DFT results

HSE predicts that cubic SiN₂ in Pa3̄ has a calculated smallest direct gap of 7.461 eV.

r²SCAN+rVV10, for the best-conducting or the mean polarisation gives cubic In₄Ge₄O₁₃F in F4̄3m a photon energy at which transitions between bands give an ε2 of 1 for the best-conducting or the mean polarisation of 0.65 eV and an energy of the lowest plasmon for the best-conducting or the mean polarisation of 1.25 eV.

r²SCAN gives TlErMo2O8 in P-3m1 an electron mass (in the ab plane) of 1.2 m_e and an electron mass (along c) of 38 m_e.

r²SCAN predicts that cubic MgNbMn₄ in F4̄3m has a bulk modulus of 62 GPa.

r²SCAN gives Gd2OSeF2 in P63/m (remark: without LO-TO splitting) a top optical phonon of 529 cm⁻¹.

r²SCAN gives tetragonal VNi₂Al in P4/mmm (+2% (001) biaxial strain, out-of-plane dimension fixed) a lowest optical phonon at the zone centre (negative if imaginary) of 159.0 cm⁻¹.

r²SCAN+rVV10 predicts that monoclinic Hf₂MoSe₆ in C2/m has a mean distance from the Mo site to its 6 nearest neighbours of 2.607 Å.

r²SCAN gives HfFeH3 in Cmcm an electron density of states mass of 3.1 m_e, an effective density of conduction states at 300 K of 1.4e+20 per cm³, a distance to the next conduction band of its spin of 0.00 eV, a hole mass of 4.6 m_e, a hole density of states mass of 6.5 m_e and an effective density of valence states at 300 K of 4.1e+20 per cm³.

r²SCAN gives CaY(BO3)(CO3) in P2/c an energy of formation of -2.9 eV per atom.

r²SCAN+rVV10 with HSE06 band edges predicts that germanium replacing tungsten in tungstenite (tungsten(IV) sulfide) in P6₃/mmc has a zero phonon line (hole capture at charge -2) of 0.91 eV, a relaxation energy (hole capture at charge -2) of 0.04 eV, an emission peak if radiative (hole capture at charge -2) of 0.88 eV and an emission width at 300 K (hole capture at charge -2) of 0.10 eV.

r²SCAN gives ZnSnTeO6 in P321 (at 600 K) a lattice thermal conductivity of 2.8 W/(m K), an isotopically pure lattice thermal conductivity of 2.9 W/(m K), a lattice thermal conductivity in 100 nm grains of 2.3 W/(m K), a lattice thermal diffusivity of 0.86 mm²/s, an isochoric heat capacity of 3.28 MJ/(m³ K) and a heat capacity weighted anharmonic linewidth percent of frequency of 3.3.

r²SCAN predicts that cubic InBi (indium monobismuthide) in Fm3̄m has a density of states within about 0.2 eV of the Fermi level of 0.627 states/eV per atom and a mean Fermi velocity of 10.72 10⁵ m/s.

r²SCAN predicts that orthorhombic Y₃Co₂Ga₃ in Cmcm has a field gradient Vzz (Co) of 2.71 ×10²¹ V/m², a field gradient's asymmetry (Co) of 0.83, a quadrupole coupling size (Co) of 27.5 MHz and a highest NQR line (Co) of 5.46 MHz.

r²SCAN predicts that monoclinic Y₆SbAs₂P₃ in C2/m has an absorption of a small sphere in water (400 to 700 nm) of 12 μm²/μm³ and an absorption of a small sphere in water (700 to 1350 nm) of 4.4 μm²/μm³.

r²SCAN gives Rh2ZnGa2 in P4/mbm a colour CIELAB (L*) of 74, a colour CIELAB (a*) of -4, a colour CIELAB (b*) of 4 and a colour CIELAB (C*) of 5.

r²SCAN predicts that hexagonal SrLaZn₄ in P6/mmm has a states at the Fermi level per eV per atom of its element (Sr 4d) of 0.86, a states at the Fermi level per eV per atom of its element (La 5d) of 1.80, a states at the Fermi level per eV per atom of its element (La 4f) of 0.20 and a states at the Fermi level per eV per atom of its element (Zn 3d) of 0.009.

HSE predicts that tetragonal ZrCuAg in P4/nmm (lattice fixed to that of ZrPdAg) has a density of states within about 0.2 eV of the Fermi level of 0.478 states/eV per atom.

r²SCAN+rVV10 and r²SCAN predicts that trigonal AgC₂N₃ (silver(I) dicyanamide) in P3₁21 has a strongest infrared line of 2302 cm-1, a strongest infrared line's intensity of 3543 km/mol, a total infrared intensity of 4286 km/mol and a highest polar longitudinal frequency of 2388 cm-1.

r²SCAN+rVV10 predicts that alpha-caesium tetraiodocadmate has a highest mode slope of 11.0 cm-1/GPa, a highest mode Gruneisen parameter of 0.70, a least Gruneisen parameter of modes from 50 cm-1 of 0.5 and a bulk modulus of 10 GPa.

r²SCAN predicts that cubic TiSiO₄ (titanium orthosilicate) in F4̄3m (remark: signs depend on the cell's orientation) has an ions' part of the Pockels coefficient (r41) of -1.51 pm/V.

r²SCAN+rVV10 gives the (011) facet of orthorhombic HfAsTe in Immm a work function of 5.0 eV.

r²SCAN predicts that rhombohedral Ti₃Ta₃Sb₂ in R32 has an interband ε2 (3 eV) of 16 and an interband ε2 (5 eV) of 9.7.

r²SCAN with HSE06 band edges gives a film of TaSi₂ on Si(001), with interfacial Zn (remark: this method failed its lab check) an electron barrier of 0.52 eV and a hole barrier of 0.60 eV.

r²SCAN predicts that CoMn3N4 in I-42m has a magnetisation of 1.07 T and a spin polarisation at Fermi level of 95 %.